First-principles data

RuCuAl2 (P4/mmm, #123) | PET-OMAD-S (machine-learned potential) | cell volume 51.95 Å³ | number of atoms in the cell 4 | volume per atom 12.99 Å³
Li4HfO3F2 (Immm, #71) | DFT-r2SCAN | cell volume 185.0 Å³ | number of atoms in the cell 20 | volume per atom 9.250 Å³